{"formula": "intermetallic NiRhPt2", "sg": "Cmmm", "xc": "r²SCAN", "worst-axis resistivity scaling figure of merit ρ0 × λ [×10⁻¹⁶ Ω m²]": 6.96, "transport spin polarization Pt [%]": 7}
{"formula": "Co2Pr2SiC", "sg": "Immm", "xc": "r²SCAN", "2p orbital population per C atom (occupied states)": 3.2, "occupied C 2p band centre relative to EF [eV]": -3.68}
{"formula": "Cd3BeSeTe3", "sg": "Amm2", "xc": "r²SCAN", "V/N [A^3/atom]": 30}
{"formula": "hafnium niobium carbide (HfNb5C4)", "sg": "C2/m", "xc": "r²SCAN+DMFT at 600 K with a fixed double counting, paramagnetic", "calculated paramagnetic-phase band gap from dynamical mean-field theory [eV]": 0.0, "mass enhancement m*/m from DFT+DMFT": 1.08, "Sommerfeld coefficient γ per formula unit from DMFT [mJ/(mol K²)]": 10.5, "largest equal-time local moment ⟨m_z²⟩^(1/2) from dynamical mean-field theory (DMFT) [μB]": 1.69, "max. long-lived local moment mz (DMFT, PM phase) [μB]": 0.08}